[Boltzmann equation in the hybrid HSE06] Ag2BeSiO4 (I-4), temperature: 300: Tr(κ_ph)/3 at 300 K at the HSE06 level = 3.26 W m-1 K-1, lattice thermal conductivity along the least conductive direction at 300 K (BTE, HSE06) = 2.90 W m-1 K-1, κ_L,max/κ_L,min at 300 K (HSE06, BTE) = 1.18, mean relative phonon linewidth at 300 K (HSE06) = 3.5 %, coherence fraction κ_C/κ_L at 300 K (HSE06, BTE) = 11.00 %
[Boltzmann equation in the hybrid HSE06] NaCaWReO8 (No. 82), temperature: 300: Tr(κ_ph)/3 at 300 K at the HSE06 level = 1.26 W m-1 K-1, lattice thermal conductivity along the least conductive direction at 300 K (BTE, HSE06) = 1.07 W m-1 K-1, κ_L,max/κ_L,min at 300 K (HSE06, BTE) = 1.26, mean relative phonon linewidth at 300 K (BTE, HSE06) = 5.23 %, coherence fraction κ_C/κ_L at 300 K (HSE06, BTE) = 25.49 %